Simulation summary

| Compound | Space group | Case | Theory | Remark | (PF/τ)_max (300 K) [×10¹⁰ W/(m K² s)] | (PF/τ)_max (600 K) [×10¹⁰ W/(m K² s)] | (PF/τ)_max (900 K) [×10¹⁰ W/(m K² s)] |
|---|---|---|---|---|---|---|---|
| KNdPdO3 | C2/m | electrons | r2SCAN + SOC | The undoped crystal's own electrons and holes change the coefficient by 10 μV/K or more up to 10¹⁹ per cm³ at 900 K, and the second set's often at heavier doping and lower temperature too. Those values hang on the gap, and on giving electrons and holes the same relaxation time. r2SCAN usually makes a gap too narrow. In the DFT code and without spin-orbit coupling, HSE06 gives these bands a gap of 2.35 eV | 28 | 51 | 72 |